SOGGA gives Hf$_{2}$C [P$\bar{3}$m1] a unit cell volume of 47.91 Å³ and a number of formula units Z of 1.